First-principles data

Task: estimate the WC result for α-tin (space group Fd-3m) (+1.5% biaxial strain in the (001) plane).
Answer: theoretical band gap 0.00 eV
In experiments on unstrained Sn (α, Fd-3m), the band gap is 0.0 eV (0 K).

Q: What does r2SCAN+rVV10 and r2SCAN give for rhombohedral SiP2S6 (space group R3)?
A: The frequency of the strongest IR mode is 307 cm-1, the maximum IR mode intensity is 1705 km/mol, the sum of IR intensities is 3768 km/mol and the highest polar LO phonon frequency is 582 cm-1.

Task: estimate the r2SCAN meta-GGA result for tetragonal GdSb2O4Cl (space group P4/mmm).
Answer: B_0 84 GPa

Task: estimate the r2SCAN with HSE06 band edges result for an O-site vacancy in monoclinic lithium orthoniobate (space group P2/c) (site 4g at 0.26 0.14 0.02).
Answer: unpaired-spin count for q = +2 0.00, unpaired-spin count for q = +1 1 and unpaired-spin count for q = 0 0.00

Task: estimate the HSE06+D3(BJ) result for triclinic Ga2IClBr4 (space group P1).
Answer: theoretical smallest valence-to-conduction band gap at the same k-point 3.103 eV, directionally averaged hole effective mass (harmonic mean) 0.992 m_0, Hill shear modulus 10.24 GPa, Young's modulus (Voigt–Reuss–Hill average) 26.18 GPa and Poisson's ratio (Hill) 0.278

Q: What does HSE06 + SOC give for holes in the valence band of wurtzite zinc(II) oxide?
A: The 600 K Seebeck coefficient when doped to 1e+18 carriers per cubic centimeter is 739 μV/K and the 600 K Seebeck coefficient when doped to 1e+19 carriers per cubic centimeter is 541 μV/K.

Q: What does r2SCAN + SOC give for orthorhombic Li2VI4 (space group Cmmm)?
A: The μ_orb of V (spins ∥ a) is 0.021 μ_B.

Q: What does r2SCAN meta-GGA give for BaAl2Ti2O8 (space group P-3) (at 600 K)?
A: The median mean free path of heat carriers is 3.3 nm, the median group velocity of heat-carrying phonons is 2.5 km/s and the median lifetime of heat-carrying phonons is 1.6 ps.

Q: What does HSE06 + SOC give for the Ga0.375Al0.625Sb/Al0.875In0.125Sb heterojunction, pseudomorphic on AlSb(001)?
A: The conduction band discontinuity ΔE_c (positive if higher in Al0.875In0.125Sb) is 0.063 eV, the valence band discontinuity ΔE_v (positive if higher in Ga0.375Al0.625Sb) is 0.090 eV, the theoretical bandgap of Ga0.375Al0.625Sb is 1.286 eV and the theoretical bandgap of Al0.875In0.125Sb is 1.439 eV.

Task: estimate the r2SCAN meta-GGA result for cubic Ti6IrPt (space group Pm-3).
Answer: per-atom electron population of the occupied Ti(3d) states 2.9, barycentre of the filled part of the Ti 3d band referenced to the Fermi energy -1.42 eV, per-atom electron population of the occupied Ir(5d) states 7.9, barycentre of the filled part of the Ir 5d band referenced to the Fermi energy -3.14 eV, per-atom electron population of the occupied Pt(5d) states 8.8 and barycentre of the filled part of the Pt 5d band referenced to the Fermi energy -4.15 eV

Task: estimate the r2SCAN+rVV10 and r2SCAN result for orthorhombic digallium tritelluride (space group Imm2).
Answer: wavenumber of the most intense Raman band 105 cm-1, area percentage of the strongest Raman peak 66, scattering efficiency of the strongest Raman-active phonon 27000 ×10⁻⁹ per cm per sr, total Raman scattering efficiency 41000 ×10⁻⁹ per cm per sr and average electronic permittivity ε_el 9.66

Q: What does r2SCAN + SOC give for tetragonal Ba2Bi2O5 (space group P4/mmm) (remark: The undoped crystal's own electrons and holes change the coefficient by 10 μV/K or more up to 10²⁰ per cm³ at 300 K, up to 10²⁰ at 600 K and up to 10²⁰ at 900 K, and the second set's often at heavier doping and lower temperature too. Those values, of which some even have their sign reversed, hang on the overlap, and on giving electrons and holes the same relaxation time. r2SCAN can close a real gap. HSE06 gives these bands no gap)?
A: The a-axis Seebeck coefficient α_a (undoped, T = 300 K) is 2 μV/K, the a-axis Seebeck coefficient α_a (undoped, T = 600 K) is 3 μV/K, the a-axis Seebeck coefficient α_a (undoped, T = 900 K) is 7 μV/K, the Seebeck coefficient along c at zero doping and T = 300 K is -55 μV/K, the Seebeck coefficient along c at zero doping and T = 600 K is -103 μV/K and the Seebeck coefficient along c at zero doping and T = 900 K is -137 μV/K.